First-principles data

Compound, Symmetry, Case, Theory, Remark, Result
tetragonal Pd2PtRu, "P4mm, tetragonal", -, r2SCAN meta-GGA, -, energy above the convex hull 62 meV atom⁻¹; atomisation energy per atom 5.01 eV atom⁻¹; DOS at the Fermi level 1.14 per eV per atom; Sommerfeld constant without mass enhancement 10.76 mJ/(mol K²); calculated density 14.45 g/cm3; SOC-corrected formation energy 0.037 eV atom⁻¹
tetragonal Ir2Rh9Zn, "P4/mmm, tetragonal", -, r2SCAN meta-GGA, -, energy above the convex hull 25 meV atom⁻¹; atomisation energy per atom 5.45 eV atom⁻¹; DOS at the Fermi level 1.05 per eV per atom; Sommerfeld constant without mass enhancement 29.8 mJ/(mol K²); calculated density 13.82 g/cm3; SOC-corrected formation energy -0.069 eV atom⁻¹
orthorhombic In2SiY5, "Pbam, orthorhombic", -, r2SCAN meta-GGA, -, energy above the convex hull 59 meV atom⁻¹; atomisation energy per atom 4.33 eV atom⁻¹; DOS at the Fermi level 0.56 per eV per atom; Sommerfeld constant without mass enhancement 10.48 mJ/(mol K²); calculated density 5.30 g/cm3
Y6Au2Se, P21/c, -, r2SCAN meta-GGA, -, energy above the convex hull 49 meV atom⁻¹; atomisation energy per atom 4.66 eV atom⁻¹; DOS at the Fermi level 0.76 per eV per atom; Sommerfeld constant without mass enhancement 16.20 mJ/(mol K²); calculated density 6.63 g/cm3; SOC-corrected formation energy -0.899 eV atom⁻¹
monoclinic MgPt2, "C2/m, monoclinic", -, r2SCAN meta-GGA, -, energy above the convex hull 25 meV atom⁻¹; atomisation energy per atom 5.05 eV atom⁻¹; DOS at the Fermi level 0.52 per eV per atom; Sommerfeld constant without mass enhancement 3.69 mJ/(mol K²); calculated density 14.92 g/cm3; SOC-corrected formation energy -0.664 eV atom⁻¹
KIn4, I4/mmm, -, "ab initio molecular dynamics (r²SCAN, at a learned potential's melting point)", -, ΔH_fus (AIMD) 70.5 kJ/mol; volume change on melting 8.6 %; volume per atom of the crystalline phase at the predicted melting temperature (DFT-MD) 31.86 A^3/atom; ρ_liq at the calculated T_m (AIMD) 4.78 g/cm3; mean self-diffusion coefficient D of the liquid at the calculated melting temperature from ab initio molecular dynamics 2.0 10⁻⁵ cm²/s; AIMD density of states at the Fermi level of the liquid at the calculated melting point 0.47 per eV and atom
monoclinic AgAu2Cu2Zn2, "C2/m, monoclinic", -, r2SCAN meta-GGA, -, energy above the convex hull 41 meV atom⁻¹; atomisation energy per atom 3.02 eV atom⁻¹; DOS at the Fermi level 0.23 per eV per atom; Sommerfeld constant without mass enhancement 3.85 mJ/(mol K²); calculated density 12.19 g/cm3; SOC-corrected formation energy -0.108 eV atom⁻¹
EuIrAgH6, F-43m, -, r2SCAN meta-GGA, -, "constant-volume heat capacity (Cv, 50 K) 48.6 J/(mol K); constant-volume heat capacity (Cv, 100 K) 71.1 J/(mol K); constant-volume heat capacity (Cv, 200 K) 95.4 J/(mol K); constant-volume heat capacity (Cv, 298 K) 117.0 J/(mol K); constant-volume heat capacity (Cv, 600 K) 164.7 J/(mol K); constant-volume heat capacity (Cv, 1000 K) 194.4 J/(mol K)"
InNTi2 MAX phase, -, (0001)-plane biaxial strain: +1.5%, PBEsol+DMFT, -, electronic specific heat coefficient 8.596 mJ/(mol K²)
orthorhombic FeMn3, "Cmmm, orthorhombic", -, r2SCAN meta-GGA, -, energy above the convex hull 93 meV atom⁻¹; atomisation energy per atom 3.50 eV atom⁻¹; DOS at the Fermi level 0.63 per eV per atom; Sommerfeld constant without mass enhancement 5.96 mJ/(mol K²); calculated density 6.78 g/cm3
InGaPAs, P2221, -, PET-OMAD-S (machine-learned potential), -, lowest optical phonon frequency at Γ (imaginary shown as negative) 50.31 cm-1; linear CTE α_avg (300 K) 4.577 ×10⁻⁶ K⁻¹; Grüneisen coefficient at a temperature of 300 K 0.553; heat capacity at room temperature under constant pressure 92.24 J/(mol K); entropy at 298.15 K 134.52 J/(mol K)
ScFe6Ge6, P6/mmm, -, PBEsol+DMFT, not the ground state, electronic specific heat coefficient 241.7 mJ/(mol K²)